Simulation summary

Formula & Space group & System & Functional & Harmonic vibrational heat capacity at T = 298 K using a machine-learning force field (MLFF) [J/(mol K)] \\
\hline
CsNa$_{5}$S$_{3}$ & No. 164 & - & a learned potential, harmonic, at constant volume, on a structure that the potential relaxed and DFT didn't & 212.4 \\
Al$_{2}$TeO$_{6}$ & No. 136 & element: Te & a learned potential, harmonic, at constant volume, on a structure that the potential relaxed and DFT didn't & 143.1 \\
LaMgAu₃In₃ & No. 25 & element: La & a learned potential, harmonic, at constant volume, on a structure that the potential relaxed and DFT didn't & 193.6 \\
CrFe2SnGe2 & Cmmm & - & a learned potential, harmonic, at constant volume, on a structure that the potential relaxed and DFT didn't & 138.0 \\
LiPd$_{2}$H$_{2}$ & No. 139 & element: Pd & a learned potential, harmonic, at constant volume, on a structure that the potential relaxed and DFT didn't & 89.5 \\
PtSi2As2 & P21 & - & a learned potential, harmonic, at constant volume, on a structure that the potential relaxed and DFT didn't & 108.5 \\
Ba$_{5}$O$_{4}$(O$_{2}$) & No. 8 & - & a learned potential, harmonic, at constant volume, on a structure that the potential relaxed and DFT didn't & 249 \\
Ag$_{2}$TaVO$_{6}$ & No. 4 & - & a learned potential, harmonic, at constant volume, on a structure that the potential relaxed and DFT didn't & 198 \\
Na$_{2}$CuSn$_{14}$As$_{2}$ & No. 216 & element: Na & a learned potential, harmonic, at constant volume, on a structure that the potential relaxed and DFT didn't & 458 \\
Hf2PdGe2 & I4/mmm & element: Ge & a learned potential, harmonic, at constant volume, on a structure that the potential relaxed and DFT didn't & 119.5 \\
YCu$_{3}$Zn$_{2}$ & No. 191 & element: Y & PET-MAD, harmonic, at constant volume, on a structure that the potential relaxed and DFT didn't & 142.8 \\
KCu$_{3}$S$_{2}$ & No. 164 & element: K & a learned potential, harmonic, at constant volume, on a structure that the potential relaxed and DFT didn't & 138.0 \\
Pd$_{4}$Be$_{3}$Al & No. 123 & element: Be & a learned potential, harmonic, at constant volume, on a structure that the potential relaxed and DFT didn't & 173.6 \\
ZrTa2H3 & R-3m & element: H & a learned potential, harmonic, at constant volume, on a structure that the potential relaxed and DFT didn't & 77.4 \\
RbLiMgI$_{4}$ & No. 82 & element: Li & a learned potential, harmonic, at constant volume, on a structure that the potential relaxed and DFT didn't & 168.0 \\
Cs$_{2}$K$_{2}$AuBi & No. 63 & element: Cs & a learned potential, harmonic, at constant volume, on a structure that the potential relaxed and DFT didn't & 148.2 \\
rubidium tetrafluoroaurate (RbAuF$_{4}$) & No. 12 & - & a learned potential, harmonic, at constant volume, on a structure that the potential relaxed and DFT didn't & 127.8 \\
KNa$_{2}$BeF$_{5}$ & No. 140 & element: Na & a learned potential, harmonic, at constant volume, on a structure that the potential relaxed and DFT didn't & 185.4 \\
BaBe$_{2}$(PO$_{4}$)$_{2}$ & No. 15 & element: Ba & a learned potential, harmonic, at constant volume, on a structure that the potential relaxed and DFT didn't & 194 \\
ScReSi & No. 189 & - & a learned potential, harmonic, at constant volume, on a structure that the potential relaxed and DFT didn't & 66.0 \\
NaTaSe$_{2}$ & No. 194 & element: Ta & a learned potential, harmonic, at constant volume, on a structure that the potential relaxed and DFT didn't & 93.6 \\
ScRe$_{4}$Si$_{2}$ & No. 65 & element: Sc & a learned potential, harmonic, at constant volume, on a structure that the potential relaxed and DFT didn't & 157.5 \\
Tl$_{2}$Cd$_{3}$(CN$_{2}$)$_{4}$ & No. 12 & - & a learned potential, harmonic, at constant volume, on a structure that the potential relaxed and DFT didn't & 303 \\
Na4LiMg2AlF12 & R3 & - & a learned potential, harmonic, at constant volume, on a structure that the potential relaxed and DFT didn't & 412 \\
Ti$_{4}$SnC$_{3}$ & No. 166 & - & PET-OMAD, harmonic, at constant volume, on a structure that the potential relaxed and DFT didn't & 149.6 \\
BaCdTl$_{3}$ & No. 107 & element: Ba & a learned potential, harmonic, at constant volume, on a structure that the potential relaxed and DFT didn't & 123.5 \\
CuNiCo$_{2}$O$_{4}$ & No. 10 & - & a learned potential, harmonic, at constant volume, on a structure that the potential relaxed and DFT didn't & 164.0 \\
NaUVO$_{6}$ & No. 63 & - & PET-OMat, harmonic, at constant volume, on a structure that the potential relaxed and DFT didn't & 175.5 \\
CaBe3O4 & Ama2 & - & a learned potential, harmonic, at constant volume, on a structure that the potential relaxed and DFT didn't & 117.6 \\
ZrRuAs & P-62m & - & a learned potential, harmonic, at constant volume, on a structure that the potential relaxed and DFT didn't & 69.9 \\
NaSiBO$_{4}$ & No. 29 & - & a learned potential, harmonic, at constant volume, on a structure that the potential relaxed and DFT didn't & 102.9 \\
Pb$_{2}$SnF$_{6}$ & No. 13 & - & a learned potential, harmonic, at constant volume, on a structure that the potential relaxed and DFT didn't & 208.8 \\